PET-OMAD-S (machine-learned potential) predicts that trigonal MgZnTe2 (space group P3m1) has a stiffness matrix element C44 of 12.82 GPa, a Voigt-Reuss-Hill Poisson ratio ν_VRH of 0.332, a longitudinal acoustic velocity (polycrystalline average) of 3.626 km/s, a speed of sound (shear waves, polycrystal) of 1.817 km/s and a Debye temperature from elastic constants of 194.0 K.
PET-OMAD-S (machine-learned potential) gives tetragonal Sc2GaN3 (space group I4/mmm) a stiffness matrix element C44 of 163.9 GPa, a Voigt-Reuss-Hill Poisson ratio ν_VRH of 0.207, a longitudinal acoustic velocity (polycrystalline average) of 8.764 km/s, a speed of sound (shear waves, polycrystal) of 5.325 km/s and a Debye temperature from elastic constants of 795.9 K.
PET-OMat-S (machine-learned potential) gives tetragonal Ir2Cu (space group P4/mmm) a stiffness matrix element C44 of 147.6 GPa.
PET-OMat-S (machine-learned potential) predicts that tetragonal HfRuPtSi2 (space group I-4m2) has a stiffness matrix element C44 of 68.30 GPa, a Voigt-Reuss-Hill Poisson ratio ν_VRH of 0.314, a longitudinal acoustic velocity (polycrystalline average) of 5.238 km/s, a speed of sound (shear waves, polycrystal) of 2.727 km/s and a Debye temperature from elastic constants of 363.1 K.
PET-MAD-S 1.6 (machine-learned potential) gives tetragonal B2NP (space group P-4m2) a stiffness matrix element C44 of 221.3 GPa, a Voigt-Reuss-Hill Poisson ratio ν_VRH of 0.180, a theoretical Vickers hardness (H_v, empirical model) of 28.10 GPa, a longitudinal acoustic velocity (polycrystalline average) of 12.31 km/s, a speed of sound (shear waves, polycrystal) of 7.692 km/s and a Debye temperature from elastic constants of 1222 K.
PET-OMAD-S (machine-learned potential) gives CaAl2Si2-type BaCd2As2 (space group P-3m1) a stiffness matrix element C44 of 23.51 GPa, a Voigt-Reuss-Hill Poisson ratio ν_VRH of 0.267, a longitudinal acoustic velocity (polycrystalline average) of 3.585 km/s, a speed of sound (shear waves, polycrystal) of 2.023 km/s and a Debye temperature from elastic constants of 224.0 K.
PET-MAD-S 1.6 (machine-learned potential) gives hexagonal HfWNb2N4 (space group P-6m2) a stiffness matrix element C44 of 153.5 GPa, a Voigt-Reuss-Hill Poisson ratio ν_VRH of 0.247, a longitudinal acoustic velocity (polycrystalline average) of 6.407 km/s, a speed of sound (shear waves, polycrystal) of 3.716 km/s and a Debye temperature from elastic constants of 556.9 K.
PET-OMAD-S (machine-learned potential) predicts that rutile IrO2 (at 12 gigapascals) has a stiffness matrix element C44 of 112.9 GPa and a Voigt-Reuss-Hill Poisson ratio ν_VRH of 0.382.
PBEsol predicts that fcc K has a stiffness matrix element C44 of 2.78 GPa and a Voigt-Reuss-Hill Poisson ratio ν_VRH of 0.344. Experiment gives K (bcc, Im-3m) a Poisson's ratio of 0.35 (298 K, annealed).
PBEsol gives fluorite-type AuIn2 (at 3 gigapascals) a stiffness matrix element C44 of 27.91 GPa, a Voigt-Reuss-Hill Poisson ratio ν_VRH of 0.374, a longitudinal acoustic velocity (polycrystalline average) of 3.382 km/s, a speed of sound (shear waves, polycrystal) of 1.519 km/s and a Debye temperature from elastic constants of 181.2 K. In the lab, AuIn2 (Fm-3m) at ambient pressure shows a Debye temperature of 187 K.
PBEsol predicts that hexagonal TaVN2 (space group P-6m2) has a stiffness matrix element C44 of 253.0 GPa, a Voigt-Reuss-Hill Poisson ratio ν_VRH of 0.208, a longitudinal acoustic velocity (polycrystalline average) of 7.830 km/s, a speed of sound (shear waves, polycrystal) of 4.756 km/s and a Debye temperature from elastic constants of 736.9 K.
MACE-MPA-0 (machine-learned potential) predicts that tetragonal NbCo2Cu (space group P4/mmm) has a stiffness matrix element C44 of 99.51 GPa and a Voigt-Reuss-Hill Poisson ratio ν_VRH of 0.376.